Simulation summary

Within DFT-r2SCAN, Mg3RhAg2 (#164) is found to have an average QTAIM charge of Mg of 1.57 e, an average QTAIM charge of Rh of -1.99 e and an average QTAIM charge of Ag of -1.36 e.

Within r2SCAN+rVV10, Nb3Te4Se2 (#156) is found to have an average QTAIM charge of Nb of 1.31 e, an average QTAIM charge of Te of -0.58 e and an average QTAIM charge of Se of -0.81 e.